Calculations on orthorhombic silver selenide (Ag2Se) in P2_12_12_1 with r²SCAN + SOC (remark: The undoped crystal's own electrons and holes change the coefficient by 10 μV/K or more up to 10²⁰ per cm³ at 300 K, up to 10²⁰ at 600 K and up to 10²¹ at 900 K, and the second set's often at heavier doping and lower temperature too. Those values, of which some even have their sign reversed, hang on the overlap, and on giving electrons and holes the same relaxation time. r2SCAN can close a real gap. HSE06 gives these bands no gap) yield an intrinsic carrier conc. (T = 300 K) of 1.5e+19 per cm³, an intrinsic carrier conc. (T = 600 K) of 3.2e+19 per cm³ and an intrinsic carrier conc. (T = 900 K) of 5.6e+19 per cm³.